Simulation summary

compound & symmetry & functional & volume of the unit cell (18 atoms) [Å³] & volume per atom [Å³] \\
\hline
Hf$_2$TaGe$_6$ & C222 & r2SCAN meta-GGA & 305.7 & 16.98 \\